First-principles data

| formula | space group | system | method | remark | result |
|---|---|---|---|---|---|
| silver magnesium indium fluoride (AgMgInF$_{6}$) | #102 | vacancy on the F sublattice (VF), Wyckoff site 4c, atomic coordinates 0.17, 0.17, 0.5 | HSE | further charges may be stable | ε(1+/1-) − E$_{v}$ 2.44 eV; E$_{c}$ − ε(1+/1-) 1.17 eV |
| GaGeTe (gallium germanium telluride) | #166 | Te-site O (OTe), growth conditions giving the lowest defect formation energy | r²SCAN+rVV10 with HSE06 band edges | - | charge-state 0 formation energy (E$_{F}$ at the VB maximum) 1.27 eV; charge-state -1 formation energy (E$_{F}$ at the VB maximum) 2.38 eV; charge-state -2 formation energy (E$_{F}$ at the VB maximum) 3.23 eV |
| CuSiAsS | #160 | - | RPA@r²SCAN | - | heat of formation -0.40 eV/atom |
| scandium germanide (ScGe$_{3}$) | #63 | - | r²SCAN | - | rms displacement of Sc along the a axis at 298 K 0.075 Å; square root of the b-axis mean-square displacement of Sc at 298 K 0.077 Å; Sc c-axis RMS displacement at 298 K 0.077 Å; rms displacement of Ge along the a axis at 298 K 0.086 Å; square root of the b-axis mean-square displacement of Ge at 298 K 0.086 Å; Ge c-axis RMS displacement at 298 K 0.083 Å |
| amorphous Ta55Zr31Ti14 oxide | - | - | r²SCAN+rVV10 | a learned potential made the glass | density (d) 6.564 g cm⁻³; tensile modulus 100.829 GPa; mean number of nearest neighbours around a cation 5.791; average nearest-neighbor bond length 2.005 Å; ΔE$_{f}$ -3.232 eV/atom |
| Y$_{3}$Si$_{5}$/Si(001) stack, with Ti segregation | - | - | r²SCAN with HSE06 band edges | this method failed its lab check | n-SBH 0.24 eV; p-SBH 0.88 eV |
| intermetallic MgHf$_{2}$Pd$_{3}$ | #123 | - | r²SCAN | - | Fermi-level DOS projected onto Hf 5d orbitals (per eV per Hf atom) 1.11; Fermi-level DOS projected onto Pd 4d orbitals (per eV per Pd atom) 0.23 |
| lithium calcium silicide (LiCaSi$_{2}$) | #62 | (100)-oriented surface, terminated by a half-occupied layer of Li over Ca | r²SCAN | - | surface relaxation Δz of the outer Li atoms (relative to the slab center, outward positive) -0.15 Å |
| FrBi(SeO$_{4}$)$_{2}$ | #148 | - | r²SCAN shifted to the HSE06 gap with spin–orbit coupling | - | long-wavelength refractive index 1.75; high-frequency dielectric constant 3.07; RI at 589 nm 1.79; double refraction at long wavelengths 0.018; birefringence at a wavelength of 589 nm 0.020; Abbe coefficient 24 |
| CoFeF6 | P-1 | - | r²SCAN+U | - | bulk modulus B 28 GPa |
| intermetallic IrCuAl | #74 | - | r²SCAN | - | theoretical density 12.14 g cm⁻³; average nearest-neighbour interatomic distance 2.462 Å; length of lattice vector a 4.612 Å; b lattice parameter 5.075 Å; length of lattice vector c 6.609 Å; avg. NN distance at the Ir site (16 neighbors) 2.840 Å |
| barium ruthenium nitride (BaRuN$_{3}$) | #63 | - | r²SCAN | - | elastic modulus c$_{44}$ 35.2 GPa; elastic modulus c$_{55}$ 22.0 GPa; elastic modulus c$_{66}$ 27.7 GPa |
| Cs$_{2}$PtBr$_{4}$Cl$_{2}$ | #139 | - | r²SCAN+rVV10 | - | formation energy relative to the convex hull 4 meV per atom; energy of cohesion 3.15 eV/atom; theoretical density 4.95 g cm⁻³; formation enthalpy with spin-orbit coupling -1.351 eV/atom |
| Ba$_{2}$Zn$_{2}$B$_{6}$O$_{13}$ | #2 | - | r²SCAN | - | shear modulus μ 28.8 GPa; tensile modulus 75.0 GPa; Poisson's ratio 0.30; theoretical density 4.01 g cm⁻³; hydrostatic bulk modulus 55.2 GPa; universal anisotropy 3.6 |
| Ge$_{8}$S$_{3}$Te$_{5}$ | #6 | Te-site Sb (SbTe) (site 1 of 5), 1 out of 10 | HSE | doubtful: it includes the strain energy of another functional's geometry | substitution energy E$_{sub}$ 0.66 eV |
| KMn(CO3)(PO4) | P21 | - | r²SCAN+U | - | volume per atom 12.9 A^3/atom |
| tantalum niobium manganese boride (TaNbMnB$_{4}$) | #44 | - | r²SCAN with spin–orbit coupling | - | local orbital moment on Mn for spin quantisation along the a axis 0.047 μ_B |
| Ra2YMoO6 | Fm-3m | -0.75% biaxial strain in the (001) plane | DFT-LDA | - | density of states within about 0.2 eV of the Fermi energy 0.350 states/eV per atom |
| intermetallic Mg$_{4}$PtSn | #15 | - | r²SCAN | - | color coordinate L* 84; color coordinate a* 2; CIELAB b* -1; C* value in CIELAB color space 2 |
| ZrPt7Si2 | I4/mmm | - | r²SCAN | - | Fermi-level DOS projected onto Zr 4d orbitals (per eV per Zr atom) 0.21; Fermi-level DOS projected onto Pt 5d orbitals (per eV per Pt atom) 0.14; Fermi-level DOS projected onto Si 3p orbitals (per eV per Si atom) 0.18 |
| intermetallic LaTa$_{2}$Fe$_{3}$ | #123 | - | r²SCAN | - | theoretical density 11.1 g cm⁻³ |
| huntite-type terbium ferroborate | - | (01$\bar{1}$2)-oriented surface, terminated by O over TbBO (out of TbFeB$_{2}$O$_{2}$) and O, from the bulk band edges | r²SCAN+U | 4f levels left out | surface EA 4.31 eV |
| Fe3Ni3Pt2 | Pmmm | - | r²SCAN | - | bulk modulus B 209 GPa |
| orthorhombic zinc silicon nitride | #33 | - | r²SCAN | - | NN Si–N separation 1.74 Å; NN Zn–N separation 2.03 Å |